beta-SiC | CAM-B3LYP | computed widest gap near the Fermi level 5.417 eV | computed gap between filled and empty levels 5.417 eV [expt.: band gap = 2.39 eV (3C, 298 K)]
Mg2Cd4ZnSe7 (R3m) | r²SCAN | computed widest gap near the Fermi level 1.426 eV | computed gap between filled and empty levels 1.426 eV